Crystal & Space group & Theory & Result \\
\hline
K$_{3}$ZnBr$_{5}$ & I4/mcm & r2SCAN+rVV10 & electron effective mass in the ab plane 0.43 m_e; c-axis electron effective mass 0.38 m_e \\
Sr$_{6}$YGa(BO$_{3}$)$_{6}$ & R$\bar{3}$ & r²SCAN & electron effective mass in the ab plane 0.55 m_e; c-axis electron effective mass 0.56 m_e \\
ordered CaZr$_{0.25}$Ti$_{0.75}$SiO$_{5}$ & P$\bar{1}$ & r²SCAN & effective electron mass along a direction 3° from [010] 0.77 m_e; electron mass in a direction 3° away from the perpendicular to the b–c plane 16 m_e \\
C$_{4}$H$_{4}$O$_{4}$Pb & P2$_{1}$/c & r2SCAN+rVV10 & m$_{e}$*[010] 0.68 m_e; m$_{e}$* (3° from [001]) 2.2 m_e; electron mass in a direction 3° away from the perpendicular to the b–c plane 29 m_e \\